Simulation summary

With r2SCAN meta-GGA, we obtain for rhombohedral LaSc5 (R32) a formation energy relative to the convex hull of 75 meV/atom, a cohesion energy of 3.94 eV per atom, a N(EF) of 1.42 per eV per atom, a γ_band of 20.04 mJ/(mol K²) and a mass density of 3.78 g/cm^3.
With r2SCAN meta-GGA, we obtain for orthorhombic Mg8Pt2Si (Immm) a formation energy relative to the convex hull of 65 meV/atom, a cohesion energy of 3.14 eV per atom, a N(EF) of 0.35 per eV per atom, a γ_band of 9.0 mJ/(mol K²), a mass density of 5.02 g/cm^3 and a formation energy per atom including spin-orbit coupling of -0.430 eV per atom.
Calculations on monoclinic Sr2GaSi (P21/m) with r2SCAN meta-GGA yield a formation energy relative to the convex hull of 12 meV/atom, a cohesion energy of 3.30 eV per atom, a N(EF) of 0.52 per eV per atom, a γ_band of 4.84 mJ/(mol K²) and a mass density of 3.85 g/cm^3.
Calculations on tetragonal BaSrAg (I4mm) with r2SCAN meta-GGA yield a formation energy relative to the convex hull of 32 meV/atom, a cohesion energy of 2.40 eV per atom, a N(EF) of 0.81 per eV per atom, a γ_band of 5.76 mJ/(mol K²) and a mass density of 4.52 g/cm^3.
With r2SCAN meta-GGA, we obtain for monoclinic La2TiN3 (C2/c) a formation energy relative to the convex hull of 23 meV/atom, a cohesion energy of 6.13 eV per atom, a N(EF) of 0.36 per eV per atom, a γ_band of 5.10 mJ/(mol K²) and a mass density of 6.34 g/cm^3.
Calculations on cubic Au3Sb (Pm-3m) with r2SCAN meta-GGA yield a formation energy relative to the convex hull of 144 meV/atom, a cohesion energy of 3.08 eV per atom, a N(EF) of 0.31 per eV per atom, a γ_band of 2.92 mJ/(mol K²), a mass density of 15.21 g/cm^3 and a formation energy per atom including spin-orbit coupling of 0.143 eV per atom.
Calculations on monoclinic K2Mn2US6 (C2/m) with r2SCAN meta-GGA yield a formation energy relative to the convex hull of 3 meV/atom, a cohesion energy of 4.23 eV per atom, a N(EF) of 0.15 per eV per atom, a γ_band of 4.0 mJ/(mol K²), a mass density of 3.76 g/cm^3 and a formation energy per atom including spin-orbit coupling of -1.390 eV per atom.
Calculations on YIrGa6 (P4/mmm) with r2SCAN meta-GGA yield a formation energy relative to the convex hull of 60 meV/atom, a cohesion energy of 4.01 eV per atom, a N(EF) of 0.30 per eV per atom, a γ_band of 5.60 mJ/(mol K²), a mass density of 7.98 g/cm^3 and a formation energy per atom including spin-orbit coupling of -0.472 eV per atom.
Calculations on trigonal Li2AuVO2 (P-3m1) with r2SCAN meta-GGA yield a formation energy relative to the convex hull of 60 meV/atom, a cohesion energy of 4.66 eV per atom, a N(EF) of 0.34 per eV per atom, a γ_band of 4.80 mJ/(mol K²), a mass density of 7.37 g/cm^3 and a formation energy per atom including spin-orbit coupling of -1.842 eV per atom.
With r2SCAN meta-GGA, we obtain for triclinic Sr4ZnIr3O12 (P-1) a formation energy relative to the convex hull of 25 meV/atom, a cohesion energy of 5.11 eV per atom, a N(EF) of 0.15 per eV per atom, a γ_band of 7.0 mJ/(mol K²), a mass density of 7.99 g/cm^3 and a formation energy per atom including spin-orbit coupling of -1.920 eV per atom.
Calculations on cubic YAgAu4 (F-43m) with r2SCAN meta-GGA yield a formation energy relative to the convex hull of 85 meV/atom, a cohesion energy of 3.89 eV per atom, a N(EF) of 0.49 per eV per atom, a γ_band of 6.90 mJ/(mol K²), a mass density of 13.95 g/cm^3 and a formation energy per atom including spin-orbit coupling of -0.474 eV per atom.
Calculations on Ti2SiAs3 (P-4m2) with r2SCAN meta-GGA yield a formation energy relative to the convex hull of 77 meV/atom, a cohesion energy of 4.45 eV per atom, a N(EF) of 0.29 per eV per atom, a γ_band of 4.14 mJ/(mol K²) and a mass density of 5.98 g/cm^3.
With r2SCAN+rVV10, we obtain for monoclinic Sr2Zn2Bi3 (C2/m) a formation energy relative to the convex hull of 32 meV/atom, a cohesion energy of 2.73 eV per atom, a N(EF) of 0.03 per eV per atom, a γ_band of 0.56 mJ/(mol K²), a mass density of 7.31 g/cm^3 and a formation energy per atom including spin-orbit coupling of -0.587 eV per atom.
With r2SCAN meta-GGA, we obtain for TiWAl6 (P4/mmm) a formation energy relative to the convex hull of 5 meV/atom, a cohesion energy of 4.59 eV per atom, a N(EF) of 0.25 per eV per atom, a γ_band of 4.80 mJ/(mol K²), a mass density of 5.40 g/cm^3 and a formation energy per atom including spin-orbit coupling of -0.306 eV per atom.
Calculations on orthorhombic WMoPt2 (Pmm2) with r2SCAN meta-GGA yield a formation energy relative to the convex hull of 6 meV/atom, a cohesion energy of 6.54 eV per atom, a N(EF) of 0.65 per eV per atom, a γ_band of 6.12 mJ/(mol K²), a mass density of 18.31 g/cm^3 and a formation energy per atom including spin-orbit coupling of -0.287 eV per atom.
Calculations on orthorhombic YZr5 (Amm2) with r2SCAN meta-GGA yield a formation energy relative to the convex hull of 59 meV/atom, a cohesion energy of 5.37 eV per atom, a N(EF) of 0.64 per eV per atom, a γ_band of 9.12 mJ/(mol K²) and a mass density of 6.11 g/cm^3.
With r2SCAN+rVV10, we obtain for Ca2Sc2Bi2S (I4/mmm) a formation energy relative to the convex hull of 90 meV/atom, a cohesion energy of 4.24 eV per atom, a N(EF) of 0.72 per eV per atom, a γ_band of 11.90 mJ/(mol K²), a mass density of 5.40 g/cm^3 and a formation energy per atom including spin-orbit coupling of -1.213 eV per atom.
With r2SCAN meta-GGA, we obtain for tetragonal RhAl5 (I4/mcm) a formation energy relative to the convex hull of 13 meV/atom, a cohesion energy of 4.36 eV per atom, a N(EF) of 0.29 per eV per atom, a γ_band of 4.02 mJ/(mol K²) and a mass density of 4.00 g/cm^3.
With r2SCAN meta-GGA, we obtain for rhombohedral Hf6ON (R-3) a formation energy relative to the convex hull of 4 meV/atom, a cohesion energy of 6.98 eV per atom, a N(EF) of 0.36 per eV per atom, a γ_band of 6.72 mJ/(mol K²), a mass density of 13.25 g/cm^3 and a formation energy per atom including spin-orbit coupling of -1.255 eV per atom.
With r2SCAN meta-GGA, we obtain for monoclinic VPd2Pt8 (C2/m) a formation energy relative to the convex hull of 4 meV/atom, a cohesion energy of 5.54 eV per atom, a N(EF) of 1.17 per eV per atom, a γ_band of 30.4 mJ/(mol K²), a mass density of 18.39 g/cm^3 and a formation energy per atom including spin-orbit coupling of -0.235 eV per atom.
With r2SCAN meta-GGA, we obtain for SrMg2Al9 (R-3m) a formation energy relative to the convex hull of 54 meV/atom, a cohesion energy of 3.19 eV per atom, a N(EF) of 0.44 per eV per atom, a γ_band of 12.5 mJ/(mol K²) and a mass density of 2.69 g/cm^3.
Calculations on rhombohedral CrMn4Co10Si5 (R-3m) with r2SCAN meta-GGA yield a formation energy relative to the convex hull of 0.0 meV/atom, a cohesion energy of 4.81 eV per atom, a N(EF) of 0.27 per eV per atom, a γ_band of 12.6 mJ/(mol K²) and a mass density of 7.64 g/cm^3.
With r2SCAN meta-GGA, we obtain for hexagonal Ta4Al3 (P6/mmm) a formation energy relative to the convex hull of 60 meV/atom, a cohesion energy of 6.34 eV per atom, a N(EF) of 0.68 per eV per atom, a γ_band of 11.20 mJ/(mol K²), a mass density of 11.54 g/cm^3 and a formation energy per atom including spin-orbit coupling of -0.264 eV per atom.
With r2SCAN meta-GGA, we obtain for tetragonal Nb5Ga3 (I4/mcm) a formation energy relative to the convex hull of 21 meV/atom, a cohesion energy of 5.49 eV per atom, a N(EF) of 0.56 per eV per atom, a γ_band of 10.48 mJ/(mol K²) and a mass density of 8.27 g/cm^3.